Simulation summary

According to HSE06, HfNb2O7 (space group C2/c, #15) has an ε_inf of 4.71, a wavenumber of the lowest optical phonon at the Γ point of 102 cm⁻¹ and a maximum phonon frequency ω_max at Γ (with NAC) of 994 cm⁻¹.

At the r2SCAN and HSE06 level, CaCu3Ga2Sb2O12 (space group Pn-3, #201) shows an ε_inf of 4.24, an ionic dielectric constant ε_ion of 10.3, a refractive index n of 2.06, a birefringence of 0.000, a sub-bandgap reflectance of 0.120 and an αel of 25.7 Å³ per formula unit.

At the r2SCAN+U and PBEsol+U level, CoSb2O4 (space group P42/m, #84) shows an ε_inf of 5.21, an ionic dielectric constant ε_ion of 5.24, a refractive index n of 2.28, a birefringence of 0.058, a sub-bandgap reflectance of 0.153 and an αel of 15.2 Å³ per formula unit.

According to r2SCAN, Ca2Hf3O8 (space group C2/m, #12) has an ε_inf of 3.60, an ionic dielectric constant ε_ion of 11.0, a refractive index n of 1.90, a birefringence of 0.186, a sub-bandgap reflectance of 0.096 and an αel of 20.3 Å³ per formula unit.

According to HSE06, VMo3Se8 (space group P-6m2, #187) has an ε_inf of 13.7, a refractive index n of 3.70, a birefringence of 1.566, a sub-bandgap reflectance of 0.330 and an αel of 47.9 Å³ per formula unit.

According to r2SCAN, half-Heusler YNiBi (space group F-43m) has an ε_inf of 19.6, an ionic dielectric constant ε_ion of 2.86, a refractive index n of 4.43, a birefringence of 0.000, a sub-bandgap reflectance of 0.399 and an αel of 13.8 Å³ per formula unit.

At the r2SCAN level, Ho3PON4 (space group I4/mcm) (remark: has imaginary modes) shows an ε_inf of 6.25, a refractive index n of 2.50, a birefringence of 0.018, a sub-bandgap reflectance of 0.184, an αel of 15.9 Å³ per formula unit and a max. polar LO freq. of 1057 cm⁻¹.

At the HSE06 level, CaYCuSe3 (space group Cmcm, #63) shows an ε_inf of 6.60, a refractive index n of 2.57, a birefringence of 0.121, a sub-bandgap reflectance of 0.193 and an αel of 21.7 Å³ per formula unit.

At the HSE06 level, Ba2ZnIrO6 (space group Fm-3m, #225) shows an ε_inf of 5.60, a refractive index n of 2.37, a birefringence of 0.000, a sub-bandgap reflectance of 0.165 and an αel of 19.2 Å³ per formula unit.

At the r2SCAN+U and HSE06 level, SrNiSi2O6 (space group C2/c, #15) shows an ε_inf of 3.05, an ionic dielectric constant ε_ion of 6.65, a refractive index n of 1.75, a birefringence of 0.041, a sub-bandgap reflectance of 0.074 and an αel of 11.1 Å³ per formula unit.

At the HSE06 level, SrSe3 (space group P-421m, #113) shows an ε_inf of 7.48, a refractive index n of 2.73, a birefringence of 0.047, a sub-bandgap reflectance of 0.216 and an αel of 16.7 Å³ per formula unit.

According to HSE06, SnGeTe2 (space group R-3m) has an ε_inf of 53.2, a refractive index n of 7.29, a birefringence of 0.101, a sub-bandgap reflectance of 0.576 and an αel of 26.1 Å³ per formula unit.

According to HSE06, SrB2S4 (space group P21/c, #14) has an ε_inf of 4.68, a refractive index n of 2.16, a birefringence of 0.129, a sub-bandgap reflectance of 0.135 and an αel of 17.5 Å³ per formula unit.

At the HSE06 level, ordered Zr0.75Ti0.25GeO3 (space group Pm, #6) shows an ε_inf of 4.61, a wavenumber of the lowest optical phonon at the Γ point of 80 cm⁻¹ and a maximum phonon frequency ω_max at Γ (with NAC) of 786 cm⁻¹.